Within r2SCAN+rVV10, TlReCl4 (P-1) is found to have a volume of the unit cell (Z = 2) of 320.0 Å³.

Within r2SCAN, YFe4Al8 (I4/mmm) is found to have a volume of the unit cell (Z = 2) of 379.9 Å³ and a volume per atom of 14.61 Å³.

Within vdW-DF, fcc Ir (Fm-3m) is found to have a volume of the unit cell (4 atoms) of 60.25 Å³ and a volume per atom of 15.06 Å³.

Within OFR2, CuInSb (P4/nmm) is found to have a volume of the unit cell (6 atoms) of 130.1 Å³ and a volume per atom of 21.69 Å³.

La6Rh3Pd (P21/m) was studied in r2SCAN+rVV10, where its volume of the unit cell (Z = 2) equals 570.8 Å³ and its volume per atom equals 28.54 Å³.

Within r2SCAN+rVV10, PbCdS2 (P3m1) is found to have a volume of the unit cell of 200.5 Å³ and a number of atoms in the cell of 8.

CsIr2O6 (Fd-3m) was studied in r2SCAN, where its volume of the unit cell equals 1038 Å³ and its number of atoms in the cell equals 72.

Sr8N4Se (F-43m) was studied in PBEsol, where its volume of the unit cell (Z = 4) equals 1431 Å³ and its volume per atom equals 27.52 Å³.

Within r2SCAN, HfZr2Ti3N6 (C2/m) is found to have a volume of the unit cell of 260.4 Å³, a number of atoms in the cell of 24 and a volume per atom of 10.85 Å³.

Nb2VMn (Fm-3m) was studied in r2SCAN, where its volume of the unit cell (Z = 4) equals 237.5 Å³.

Within r2SCAN, Tl2TiO3 (Pnma) is found to have a volume of the unit cell (Z = 4) of 393.1 Å³.

Within r2SCAN, FeIr3Al4 (I4/mmm) is found to have a volume of the unit cell of 207.0 Å³ and a number of atoms in the cell of 16.

Within PBEsol, rock-salt GeSe is found to have a volume of the unit cell of 172.3 Å³ and a number of formula units Z of 4.

Within r2SCANh, CdZn5S4Te2 (P3m1) is found to have a volume of the unit cell of 280.9 Å³ and a number of formula units Z of 1.

Within LDA, Zn2Pb3Te5 (I-4m2) is found to have a volume of the unit cell of 730.2 Å³, a number of formula units Z of 2 and a volume per atom of 36.51 Å³.

TaWRu4Pt2 (C2/m) was studied in PBEsol, where its volume of the unit cell equals 230.1 Å³, its number of atoms in the cell equals 16 and its volume per atom equals 14.38 Å³.

Ti3Pd2 (I4/mmm) was studied in PBEsol, where its volume of the unit cell (10 atoms) equals 156.1 Å³.

YScO3 (Ibca) was studied in r2SCAN, where its volume of the unit cell equals 1071 Å³ and its number of formula units Z equals 16.

BaUMoO6 (C2/c) was studied in r2SCAN+U, where its volume of the unit cell equals 607.3 Å³ and its number of formula units Z equals 4.

TaNbMoMn (P4mm) was studied in r2SCAN, where its volume of the unit cell equals 61.95 Å³ and its number of atoms in the cell equals 4.

Cd2SSe (R-3m) was studied in PBE, where its volume of the unit cell (hexagonal axes) equals 264.6 Å³ and its number of formula units Z equals 3.

Na3AsP2H18 (P-3m1) was studied in revPBE+D3, where its volume of the unit cell equals 205.5 Å³ and its number of formula units Z equals 1.

IrTaTe4 (C2/m) was studied in r2SCAN+rVV10, where its volume of the unit cell (24 atoms) equals 647.3 Å³.

ordered Ga0.75Al0.25P0.5Sb0.125As0.375 (Cm) was studied in HSE06, where its volume of the unit cell (32 atoms) equals 712.2 Å³.